formula; space group; method; remark; result
lithium tin arsenide (Li₈SnAs); No. 166; GGA-PBE; -; total spin moment 0.00 μB/formula unit
intermetallic Ti₃Al₄; No. 187; r²SCAN; -; total magnetization 0.00 μB per formula unit
Ba₇Cu₈PtSi₁₆O₄₈; No. 1; HSE; the magnetic order is undecided; total magnetic moment 0.00 μB per formula unit
intermetallic Nb₁₅Mn₁₆Be; No. 225; r²SCAN; -; total magnetic moment per formula unit 0.00 μB
Mn3Si; Fm-3m; HISS; -; total magnetic moment 12.43 μB per formula unit
intermetallic Fe₅Co₂; No. 166; r²SCAN; -; total magnetic moment per formula unit 17.28 Bohr magnetons
La2NiMnO6; C2/m; r2SCAN+U; -; magnetic moment 5.0 μB/formula unit
Co9Ni7H4; R3m; r²SCAN; -; magnetic moment per formula unit 19.27 μB
Ba₂(O₂)F₂; No. 12; r2SCAN+rVV10; -; net magnetic moment 0.00 μB per formula unit
titanium ruthenium antimonide (Ti₁₆Ru₁₅Sb); No. 225; r²SCAN; -; total spin moment 0.00 μB per formula unit
Mn2PdBi2; F-43m; r2SCAN+rVV10; -; total spin moment 8.38 μB/formula unit
ThRh3B2; P6/mmm; r²SCAN; the magnetic order is undecided; magnetic moment 0.26 μB/formula unit
AlSbO₄; No. 109; HSE; -; total spin moment 0.00 μB per formula unit
cesium cadmium phosphide (Cs₄CdP₂); No. 166; r²SCAN; -; magnetic moment per formula unit 0.00 μB
alpha-cristobalite SiO2; P41212; r2SCAN+rVV10; -; net magnetic moment 0.00 μB per formula unit
intermetallic HfRh₃₁; No. 221; r²SCAN; -; total magnetic moment per formula unit 0.00 μB
BiTeCl; No. 186; r2SCAN+rVV10; -; magnetic moment 0.00 μB/formula unit
indium uranium tin telluride (In₂USnTe₄); No. 10; r2SCAN+rVV10; -; magnetic moment per formula unit 0.00 μB
HfTi2Nb6WSe16; P-6m2; r2SCAN+rVV10; -; net moment per formula unit 0.00 μB
Zr10MnBi5; I422; r²SCAN; -; total spin moment 0.00 μB per formula unit
U₂NBiTe₂; No. 115; rVV10; another spin order may be lower; total spin moment 5.09 μB/formula unit
silver copper fluoride (Ag₂CuF₄); No. 64; RS-DDH; other calculations of this phase find no net moment; total magnetic moment per formula unit 1.00 Bohr magnetons
zirconium germanide (ZrGe₃); No. 63; r²SCAN; -; total magnetic moment per formula unit 0.00 μB
rubidium mercury gallium oxide (RbHg₂GaO₄); No. 86; r2SCANh; -; net magnetic moment 0.00 μB/formula unit